DFT results

rhombohedral Ti₃TaTe₈ in R3̄m
functional: r²SCAN+rVV10
L* (CIELAB colour): 62
a* coordinate in CIELAB color space: -5
b* coordinate in CIELAB colour space: -2
C* (CIELAB color): 6

GaAlP2 in Cm, (201) surface
functional: r²SCAN
remark: may be polar
specific surface energy: 0.91 J/m^2